{"compound": "Nb3Pt(110) on a Ti2C(110) substrate", "method": "r2SCAN+rVV10", "ideal work of separation [J m-2]": 5.11, "smallest cross-interface atomic separation [angstrom]": 2.11, "interfacial contact potential [eV]": -0.331}
{"compound": "TaB2(10-11) on a SrCuAs(0001) substrate", "method": "r2SCAN+rVV10", "remark": "this method failed a lab check: work of separation", "ideal work of separation [J m-2]": 1.11}
{"compound": "ZrC(100) on a ZrSiSe(001) substrate", "method": "r2SCAN+rVV10", "ideal work of separation [J m-2]": 0.63, "smallest cross-interface atomic separation [angstrom]": 3.11, "interfacial contact potential [eV]": -1.06}
{"compound": "K2Pt(110) on a CdZnTe2(100) [zincblende (110)] substrate", "method": "r2SCAN+rVV10", "ideal work of separation [J m-2]": 0.785, "smallest cross-interface atomic separation [angstrom]": 2.42, "interface dipole [eV]": -2.07}
{"compound": "SrPd5(10-10) on a TaMoN(001) substrate", "method": "r2SCAN+rVV10", "ideal work of separation [J m-2]": 2.20, "smallest cross-interface atomic separation [angstrom]": 2.29, "interfacial contact potential [eV]": 2.58}
{"compound": "SrN2O6(100) on a ferroelectric orthorhombic ZrO2(110) substrate", "method": "r2SCAN+rVV10", "ideal work of separation [J m-2]": 0.667, "smallest cross-interface atomic separation [angstrom]": 2.28, "interface dipole [eV]": 0.592}
{"compound": "rhombohedral Al2O3(0001) on a Sb2Se3(100) substrate", "method": "r2SCAN+rVV10", "ideal work of separation [J m-2]": 0.387, "smallest cross-interface atomic separation [angstrom]": 2.56, "interface dipole [eV]": 0.650}
{"compound": "Rh2P(111) on an Au(111) substrate", "method": "r2SCAN+rVV10", "ideal work of separation [J m-2]": 2.33, "smallest cross-interface atomic separation [angstrom]": 2.59, "interfacial contact potential [eV]": -0.582}